Crystal, Space group, System, Theory, Remark, Result
Ag2GaAlO4, #164, substitutional Co impurity at the Ga site (Co_Ga), DD-RSH-CAM, -, acceptor ionization energy (0/1-) 1.41 eV; transition level ε(0/1-) measured down from the CBM 1.66 eV
HgGa4As4S, R3m, holes, r²SCAN + spin-orbit coupling, "The undoped crystal's own electrons and holes change the coefficient by 10 μV/K or more up to 10¹⁸ per cm³ at 900 K, and the second set's often at heavier doping and lower temperature too. Those values hang on the gap, and on giving electrons and holes the same relaxation time. r2SCAN usually makes a gap too narrow. HSE06 gives these bands a gap of 1.01 eV", peak τ-scaled power factor σS²/τ at room temperature under the constraint abs(S) ≥ 100 μV K⁻¹ 3.5 ×10¹⁰ W/(m K² s)
RbMnBrCl2, #166, -, r²SCAN+U+rVV10 shifted to the HSE06 gap, -, "E_onset (direct absorption, α = 1/μm) 5.11 eV; calculated excess of the optical onset over the energy gap 0.00 eV; E_onset (direct absorption, α = 10/μm) 5.29 eV; 589 nm absorption coefficient due to k-conserving transitions 0.00 per μm; theoretical maximum power conversion efficiency of a 0.5 μm thick solar cell from direct absorption 0.0 %"
Zr2AuN, #63, -, r2SCAN, -, shortest Zr–N bond length 2.25 angstrom; first-neighbor distance r(Au–Au) 2.78 angstrom
LaRu2B6, Immm, -, r2SCAN, -, first-neighbor distance r(B–B) 1.76 angstrom; shortest Ru–B bond length 2.14 angstrom; shortest La–B bond length 2.88 angstrom
LaFeF6, #225, -, r²SCAN+U, -, shortest Fe–F bond length 1.94 angstrom; shortest La–F bond length 2.33 angstrom
Cr3Ir5, #38, -, r²SCAN + spin-orbit coupling, -, magnetization due to electron spin 0.12 T
Au3ScO6, #2, "Au self-interstitial (Au_i), in equilibrium with the phases into which the crystal would decompose", r²SCAN with HSE06 band edges, further charges may be stable, defect formation energy of the +3 charge state for E_F at the valence band edge 1.22 eV; defect formation energy of the +2 charge state for E_F at the valence band edge 1.77 eV; defect formation energy of the +1 charge state for E_F at the valence band edge 2.47 eV; defect formation energy of the 0 charge state for E_F at the valence band edge 3.50 eV; defect formation energy of the -1 charge state for E_F at the valence band edge 5.35 eV
Zn2Ga5, #166, -, r2SCAN, -, zz component of the Zn electric-field-gradient tensor in its principal axis system 2.30 ×10²¹ V/m²; EFG asymmetry (Zn) 0.00; Zn NQCC (absolute value) 6.80 MHz; highest NQR transition frequency for Zn 2.04 MHz
LiPd2Al, #225, (210) facet, r2SCAN, -, surface formation energy 1.50 J/m^2
Ti2Cu3, #139, -, r2SCAN, -, DOS at the Fermi level 0.53 per eV per atom
La2AgCuO2S2, #115, -, r2SCAN, -, V/N 17.9 Å^3/atom
amorphous Ti88Al12 oxide, -, -, r²SCAN+rVV10, a learned potential made the glass, harmonic c_V at 100 K 0.236 J g⁻¹ K⁻¹; harmonic c_V at 150 K 0.392 J g⁻¹ K⁻¹; harmonic c_V at 200 K 0.519 J g⁻¹ K⁻¹; harmonic c_V at 250 K 0.615 J g⁻¹ K⁻¹; harmonic c_V at room temperature 0.688 J g⁻¹ K⁻¹; harmonic c_V at 400 K 0.782 J g⁻¹ K⁻¹
InSbS3, #12, -, r²SCAN+rVV10, -, "m*_h,b 0.45 m_e; effective mass of holes in a direction inclined at 9° to [10−1] 1.1 m_e; hole eff. mass (27° from ab-plane normal) 3.9 m_e"
Ca2ZrTiGe2O10, P-1, -, r2SCAN, -, root mean square displacement (RMSD) of Ca along the crystallographic a axis at 298 K 0.087 angstrom; rms displacement u_rms of Ca along [010] at T = 298 K 0.081 angstrom; rms displacement of Ca along c at 298 K 0.135 angstrom; root mean square displacement (RMSD) of Zr along the crystallographic a axis at 298 K 0.074 angstrom; rms displacement u_rms of Zr along [010] at T = 298 K 0.066 angstrom; rms displacement of Zr along c at 298 K 0.066 angstrom
LaMgPt2Ga, #119, -, r2SCAN, -, shortest Mg–Pt bond length 2.63 angstrom; shortest Pt–Ga bond length 2.63 angstrom; shortest La–Pt bond length 3.21 angstrom
Zr2RuPtBi2, #122, -, r2SCAN, -, Zr root mean square displacement (1D RMSD) at 0 K 0.035 angstrom; Ru root mean square displacement (1D RMSD) at 0 K 0.033 angstrom; Pt root mean square displacement (1D RMSD) at 0 K 0.030 angstrom; Bi root mean square displacement (1D RMSD) at 0 K 0.029 angstrom
La2YScTe4, #10, -, r²SCAN+rVV10, -, zz component of the Y electric-field-gradient tensor in its principal axis system 0.18 ×10²¹ V/m²; EFG asymmetry (Y) 0.64; zz component of the Sc electric-field-gradient tensor in its principal axis system -0.20 ×10²¹ V/m²; EFG asymmetry (Sc) 0.12; Sc NQCC (absolute value) 1.05 MHz; highest NQR transition frequency for Sc 0.226 MHz
ScHf3Ir4, #47, -, r2SCAN, -, resistivity–mean free path product along the worst axis 17.3 ×10⁻¹⁶ Ω m²
BaLa2S4, #62, "(102) facet, BaS-terminated, with Ba beneath, from the bulk band edges", r²SCAN+rVV10, -, E_vac − E_CBM 2.65 eV
KYIn2Br6, R3, "neutral Y-on-In antisite (site 1 of 2), 30-atom cell, from the pure elements", MACE-MPA-0 (machine-learned potential), -, E_f -1.02 eV
Sr3GeO5, #108, -, r2SCAN, -, conduction-band effective mass parallel to the ab plane 0.44 m_e; electron m* (∥ c) 0.39 m_e
Mg3WN4, Pmn21, "W on Mg's site, site 4b at 0.25 0.33 0.5", r²SCAN with HSE06 band edges, -, unpaired-spin count for q = -2 0.00
C12H12Br3N2Sb, #2, "(-111) facet, terminated by H (out of CH2), with H, half a layer of H, half a layer of H, CH (out of CH2) and C beneath", r²SCAN+rVV10, -, calculated band gap energy at the crystal face 2.67 eV